With Stillinger-Weber (force field), we obtain for HgZnSSe in R3m a unit cell volume (hexagonal axes) of 1143 Å³, a number of atoms in the cell of 48 and a volume per atom of 23.81 Å³.